Simulation summary

| compound | symmetry | theory | result |
|---|---|---|---|
| lithium orthotantalate (Li3TaO4) | No. 13 | G₀W₀@r²SCAN | theoretical smallest vertical QP gap minus fundamental QP gap (G₀W₀ without e–h interaction) 0.06 eV |
| lanthanum chromite (001)/silicon(110) interface | - | r²SCAN+rVV10 | work of separation W_sep 2.09 J m-2; minimum atom–atom distance between film and substrate 1.72 Å; potential step due to the interface dipole -1.38 eV |